## CsBiVCl6 in P312
r²SCAN+U+rVV10 results
unit cell volume: 303.8 Å³
number of atoms in the cell: 9

## thortveitite-type cadmium pyroarsenate
DFT-r2SCAN results
unit cell volume: 302.7 Å³
number of formula units Z: 2

## Fe2Ru2Ir5 in C2/m, no. 12
DFT-r2SCAN results
cell volume V: 245.3 Å³
number of atoms in the cell: 18
volume per atom: 13.63 Å³

## Lu2TaPO8 in Cm, no. 8
SevenNet-l3i5 (machine-learned potential) results
cell volume V (24 atoms): 275.1 Å³

## CrMn2Ru in Fm-3m, no. 225
OFR2 results
remark: doubtful
unit cell volume: 206.7 Å³
number of formula units Z: 4

## Be15V6Ni8 in Fm-3m, no. 225
DFT-PBE results
unit cell volume: 1112 Å³
number of atoms in the cell: 116
volume per atom: 9.590 Å³

## CaPdIrO6 in P-31c, no. 163
DFT-r2SCAN results
conventional cell volume (Z = 2): 230.4 Å³
volume per atom: 12.80 Å³

## KOs2P2 in I4/mmm, no. 139
r²SCAN+rVV10 results
cell volume V (Z = 2): 198.0 Å³
volume per atom: 19.80 Å³

## U2Al3C4 in P6_3/mmc, no. 194
DFT-PBE results
cell volume V: 234.2 Å³
number of atoms in the cell: 18
volume per atom: 13.01 Å³

## Ge3MoO6 in C2/c, no. 15
r²SCAN+rVV10 results
conventional cell volume: 1219 Å³
number of formula units Z: 8

## Sr2SnO4 (strontium orthostannate) in P2_1/m, no. 11
AM05 results
conventional cell volume (Z = 2): 251.7 Å³

## NiMgZn2 in P4/mmm, no. 123
DFT-PBE results
cell volume (Z = 1): 58.52 Å³